Simulation summary

crystal & symmetry & system & method & remark & result & experimental value \\
\hline
ZnO(10-10) covered by Ti3Au & - & - & r²SCAN with HSE06 band edges & this method failed its lab check & n-type barrier height -0.15 eV; p-type barrier height 2.65 eV & - \\
C2Ca2Ni & C2/c & - & r2SCAN meta-GGA & - & colour parameter L* 63; a* coordinate in CIELAB color space -4; color parameter b* -4; C* (CIELAB color) 6 & - \\
LiFe(CO3)(SO4) & P21 & - & r²SCAN+U & - & cell volume per atom 14.4 Å³ per atom & - \\
alpha-Dy2S3 & - & - & r2SCAN meta-GGA & - & crystal density 6.51 g/cm³ & density = 6.55 g/cm³ (orthorhombic) \\
Rb2W2O7 & P21/c & - & G0W0@HSE06 & - & lowest direct QP gap from one-shot GW starting from HSE06 5.46 eV; G0W0 offset of the lowest direct gap above the band gap (HSE06 starting point) 0.64 eV & - \\
OSc3 & P6322 & neutral nitrogen interstitial, 24-atom supercell, O-rich conditions & MACE-MPA-0 (machine-learned potential) & - & formation enthalpy -3.24 eV & - \\
Ge2SSe3 & Pm & - & HSE06+D3(BJ) & - & calculated smallest valence-to-conduction band gap at the same k-point 0.660 eV & - \\
AgAlLa6 & I4/mmm & - & r2SCAN meta-GGA & - & mean atoms-in-molecules (AIM) charge on La 0.43 e; mean atoms-in-molecules (AIM) charge on Ag -1.25 e; mean atoms-in-molecules (AIM) charge on Al -1.33 e & - \\
V4Cr3Ir & P4/mmm & - & r²SCAN + SOC & - & mL(V) with spins along the c direction -0.026 Bohr magnetons; orbital magnetic moment of vanadium with spins along the a axis -0.026 Bohr magnetons & - \\
BCr2 & Fddd & +1.5% axial strain in the [100] direction & r2SCAN meta-GGA & - & largest B–ligand distance in the first coordination shell 2.214 Å; mean strain normal to the load axis -0.316 % & - \\
Sc2FeAl4Si2 & I4/mmm & - & r2SCAN meta-GGA & - & DOS at EF 0.39 per eV per atom & - \\
Sr3GdRhO6 & R-3c & at 600 K & r2SCAN meta-GGA & - & 50% thermal conductivity accumulation frequency 66 cm-1; 90% thermal conductivity accumulation frequency 181 cm-1 & - \\
O7Pu2Rb2Sr & Aem2 & - & r²SCAN+U & - & E_above_hull 19 meV atom⁻¹; crystal density 6.86 g/cm³ & - \\
NpPuN3 & C2/m & - & r2SCAN meta-GGA & - & DOS at EF 0.43 per eV per atom & - \\
Al4LaY5 & P4/mmm & - & r2SCAN meta-GGA & - & avg. Bader vol. (La) 39.1 Å³; avg. Bader vol. (Y) 19.8 Å³; avg. Bader vol. (Al) 30.3 Å³ & - \\
AgCaCrF6 & P-31c & - & r²SCAN+U & - & magnetic moment on the chromium atom 2.41 Bohr magnetons & - \\
KH & Fm-3m & Ca on K's site & r²SCAN with HSE06 band edges & - & (0/+) thermodynamic transition level above the valence band edge 4.36 eV; (0/+) thermodynamic transition level below the conduction band edge 0.14 eV & - \\
orthorhombic ThSe2(001) covered by tetragonal NbAs(103) & - & - & r²SCAN+rVV10 with HSE06 band edges & this method failed a lab check: a barrier's change between two metals on one substrate & n-type barrier height 0.61 eV; p-type barrier height 0.44 eV & - \\
K3NaP2O6F2 & P-3m1 & - & r2SCAN meta-GGA & - & 2p orbital population per F atom (occupied states) 5.6; DOS-weighted average of E − E_VBM over occupied F 2p states -5.53 eV & - \\
Cm4Si3S12 & R3c & - & r2SCAN meta-GGA & - & Cm 6d electron count per atom (filled states) 1.8; Cm 5f electron count per atom (filled states) 7.1; centroid of the occupied Cm 5f PDOS (VBM set to zero) -2.59 eV; 3p orbital population per Si atom (occupied states) 2.2; 3p orbital population per S atom (occupied states) 4.6; DOS-weighted average of E − E_VBM over occupied S 3p states -2.32 eV & - \\
CuRb2Se2TaTe2 & C2/c & - & r²SCAN+rVV10 & - & cell volume per atom 33.5 Å³ per atom & - \\
MgTaZn2 & P4/mmm & - & r2SCAN meta-GGA & - & B0 103 GPa & - \\
GaInO4Zn & P2/m & defect pair of antisite gallium on the zinc sublattice and nitrogen substituting for oxygen, ordered alloy phase & r2SCAN meta-GGA & Ga_Zn–N_O(+4) may not be converged & metastable (3+/4+) thermodynamic transition level above the valence band edge -0.11 eV & - \\
MgS2Zn & P-4m2 & - & r2SCAN meta-GGA & - & average linear TEC at T = 100 K 1.2 10⁻⁶/K; average linear TEC at T = 200 K 4.9 10⁻⁶/K; average linear TEC at T = 300 K 6.3 10⁻⁶/K; average linear TEC at T = 400 K 6.9 10⁻⁶/K; average linear TEC at T = 500 K 7.2 10⁻⁶/K; average linear TEC at T = 700 K 7.5 10⁻⁶/K & - \\